Computed values

compound, space group, case, functional, remark, result
RhCaRbCl6, "P312, #149", -, r2SCAN+rVV10 shifted to the HSE06 gap, -, "E_onset (direct absorption, α = 1/μm) 3.73 eV; calculated excess of the optical onset over the energy gap 0.06 eV; E_onset (direct absorption, α = 10/μm) 3.83 eV; α_direct at λ = 589 nm 0.00 per μm; ideal solar cell efficiency for a 0.5 μm thick absorber with direct absorption only 0.5 %"
Re3N, "P-6m2, #187", -, DFT-r2SCAN, -, magnetic moment 0.00 μB per atom
MnLiKBr6, "P312, #149", -, r2SCAN+U+rVV10, -, effective density of states for holes at T = 300 K 4.5e+20 cm⁻³; energy separation to the next valence band of the same spin 0.00 eV; depth of the opposite-spin valence-band top below the VBM 0.08 eV
"Rh(111) grown on TiC(100), coincidence cell 2", -, -, r2SCAN+rVV10, -, work of separation W_sep 3.56 J m-2; shortest interatomic distance across the interface 2.08 Å; work function of Rh minus that of TiC 0.581 eV
Y2Be2GeO7, P-421m, at 300 K, DFT-r2SCAN, -, median phonon MFP for thermal transport 55 nm; median phonon group velocity (heat-carrying modes) 4.0 km/s; median lifetime of heat-carrying phonons 12 ps
Ca2Sb2O7, Fd-3m, -, DFT-r2SCAN, -, VB1–VB2 splitting 0.00 eV
BiSb3Se6, "P2_1/m, #11", "Cr_Sb, site 2e at 0.35 0.25 0.93", r2SCAN+rVV10 with HSE06 band edges, further charges may be stable, no. of unpaired electrons for defect charge 0 3
phosphorus (P), "P2/m, #10", -, r2SCAN+D3(BJ), -, lowest zone-centre optic mode frequency (negative when imaginary) 159.6 cm^-1